Calculated properties

Formula & Symmetry & Case & Method & Remark & Result \\
\hline
NaBiTa₂O₆ & Fm3̄m, cubic & - & DFT-PBEsol & - & ρ 8.947 g/cm3; average nearest-neighbour interatomic distance 2.166 Å; unit-cell parameter a 8.001 Å; mean Bi-site bond distance (CN = 12) 2.829 Å \\
Mg2V3O8 & C2/m & - & r2SCAN+U shifted to the HSE06 gap & - & n(589 nm) at 4° from the a axis 2.08; b-axis refractive index at 589 nm 2.26; refractive index (589 nm, nearly ⊥ ab plane) 2.53 \\
BaZnSi & P6₃/mmc, hexagonal & - & DFT (r2SCAN) & - & formation energy from the elements -0.5 eV atom⁻¹ \\
MgTaRu2 & Fm-3m & (110) surface, 4.4 Å film & DFT-PBEsol & - & surface energy σ 2.4 J/m^2 \\
TaNb2Au & P42/mmc & - & DFT (r2SCAN) & the magnetic order is undecided & largest atom-resolved magnetic moment 0.12 μB; magnetization 0.08 T; modulus of the electron spin polarization P(E_F) 2 %; E(lowest non-FM order) − E(FM) 1 meV per magnetic atom \\
Rb₃K₃CrBr₈ & C2/m, monoclinic & - & r2SCAN+U+rVV10 & - & valence-band effective DOS at room temperature 4.9e+20 cm⁻³; VB1–VB2 splitting in the spin channel of the VBM 0.86 eV; absolute VBM↑–VBM↓ separation 1.69 eV \\
C15 TiCo₂ & Fd3̄m, cubic & double counting: fixed, kelvin: 600 & r2SCAN+DMFT at 600 K with a fixed double counting, paramagnetic & - & paramagnetic DMFT band gap 0.0 eV; DMFT quasiparticle mass enhancement m*/m_b 1.40 \\
cubic Ge (110)/orthorhombic ScAlN₂ (110) [wurtzite (10-10)] stack & - & - & r2SCAN+rVV10 with HSE06 band edges & - & VBM of Ge relative to ScAlN₂ 2.43 eV; CBM of Ge relative to ScAlN₂ -1.11 eV \\
In3AlO6 & R-3 & interstitial Al, in the growth that favours it most & r2SCAN with HSE06 band edges & further charges may be stable & defect formation energy at mid-gap 0.09 eV \\
(013) Sc₂SeS₂ surface & Fddd, orthorhombic & - & DFT (r2SCAN) & - & surface ionisation energy 5.8 eV \\
Sc₅Ge₃ & P6₃/mcm, hexagonal & -1.5% isotropic strain within the (0001) plane & DFT (r2SCAN) & - & average volume per atom 20 Å^3/atom \\
WCo₃Al₂ & P4/mmm, tetragonal & +1.5% isotropic strain within the (001) plane & DFT (r2SCAN) & - & lowest zone-center optical phonon frequency (negative if imaginary) 124.2 1/cm \\
(001) FeNiSe₄ surface & P2₁/c, monoclinic & 11.5 Å thick film & DFT-PBEsol & - & average nearest-neighbour interatomic distance 2.328 Å; height difference between the highest and lowest nuclei in the film 10.18 Å; minimum distance between any two atoms 2.232 Å \\
Na5Ho4Si4O16F & I-4 & - & DFT (r2SCAN) & - & maximum n³r 1.63 pm/V; maximum electro-optic figure of merit n³r/ε (ε along the field) 0.13 pm/V \\
Zr₃NbRh₂ & P4/mmm, tetragonal & - & DFT (r2SCAN) & - & Zr 4d PDOS at E_F (states/eV/Zr atom) 0.54; Nb 4d PDOS at E_F (states/eV/Nb atom) 1.20; Rh 4d PDOS at E_F (states/eV/Rh atom) 0.35 \\
monoclinic Cu₂SiSe₃ (010)/tetragonal Cu₂S (100) stack & - & - & r2SCAN+rVV10 with HSE06 band edges & - & VBM of Cu₂SiSe₃ relative to Cu₂S 0.137 eV; CBM of Cu₂SiSe₃ relative to Cu₂S 0.233 eV \\
La₂Mg₁₆Al & R3m, rhombohedral & - & DFT (r2SCAN) & - & La 5d PDOS at E_F (states/eV/La atom) 0.86; La 4f PDOS at E_F (states/eV/La atom) 0.079; Al 3p PDOS at E_F (states/eV/Al atom) 0.28 \\
RbSnScF6 & P1 & - & DFT (r2SCAN) & doubtful & bulk modulus B 20 GPa \\
FeNi₆Al₃ & P2₁/m, monoclinic & - & DFT (r2SCAN) & - & bulk resistivity times mean free path along the axis where the product is largest 18.9 ×10⁻¹⁶ Ω m²; current spin polarisation P 56 % \\
Bi (0001) on La₂O₃ (0001) (A-type sesquioxide structure) & - & - & r2SCAN+rVV10 & - & vertical distance across the interface 3.11 Å \\
La₃As₂Se & Immm, orthorhombic & - & r2SCAN+rVV10 & - & stiffness coefficient c44 29.1 GPa; stiffness coefficient c55 76.1 GPa; stiffness coefficient c66 29.5 GPa \\
Mg₄CdS₅ & I4̄m2, tetragonal & Mg_Cd center & r2SCAN with HSE06 band edges & - & charge-state transition level (+/0) referenced to the VBM 0.04 eV; charge-state transition level (+/0) under the CBM 3.70 eV \\
Cu₂CdSiS₄ & Pmn2₁, orthorhombic & v_Si center & r2SCAN with HSE06 band edges & - & number of unpaired spins in charge state +2 0.00; number of unpaired spins in charge state +1 1; number of unpaired spins in charge state 0 0.00; number of unpaired spins in charge state -1 3; number of unpaired spins in charge state -2 2; number of unpaired spins in charge state -3 1 \\
Mn₂Ga₂Se₅ & P3̄m1, trigonal & - & r2SCAN+rVV10 & - & B/G ratio 1.92; v_l 3.68 km/s; S-wave velocity V_S 2.04 km/s; average elastic wave velocity v_m 2.27 km/s; T_Debye 239 K; minimum lattice thermal conductivity κ_min 0.54 W/m·K \\